| formula | space group | theory | result |
|---|---|---|---|
| MgGe2O4 | Imma | MACE-MPA-0 (machine-learned potential) | volume of the unit cell (28 atoms) 338.2 Å³; volume per atom 12.08 Å³ |
| Nb3V3As2 | R32 | DFT (PBEsol) | conventional cell volume (hexagonal axes, 24 atoms) 352.0 Å³; volume per atom 14.67 Å³ |
| Lu3Ta2N5O2 | I4/mmm | DFT (PBEsol) | volume of the conventional unit cell 309.0 Å³; number of atoms in the cell 24; volume per atom 12.88 Å³ |
| LaPt4Ni | P6/mmm | DFT (PBEsol) | cell volume 208.3 Å³; number of atoms in the cell 12 |